First-principles data

Crystal; Space group; Case; expt.; Theory; Calculated energy gap [eV]
BaSrO4; Cmmm; +0.5% biaxial strain in the (100) plane; -; r2SCAN+D4; 3.08
Mo2TaVC4; R-3m; on the lattice of Ti2TaVC4; -; r2SCAN+SOC; 0.00
PtAlGe (platinum aluminum germanide); F-43m; -; -; TPSS; 0.00
Zr2Cu2Si2AsP; P4mm; -; -; DFT-HSE06; 0.00
SrCaGe; P4/nmm; -; -; G0W0 with spin-orbit coupling; 1.10
Ca4F2O3; C2/m; -; -; DD-RSH-CAM; 7.97
TlBiCoF6 (thallium bismuth cobalt fluoride); P3; -; -; DFT-HSE06; 4.76
GeO2; Ibam; P = 6 GPa; GeO2 (amorphous) at ambient pressure: optical gap = 5.6 eV (absorption edge, fused glass); HSE06+D3; 4.60